- Ba6Sr4La2Cu3O6N6 (space group No. 69): DFT (PBEsol) volume of the conventional unit cell 2051 Å³, number of atoms in the cell 108, volume per atom 18.99 Å³
- HfZrGe (space group No. 189): DFT (PBEsol) unit cell volume 174.9 Å³, number of atoms in the cell 9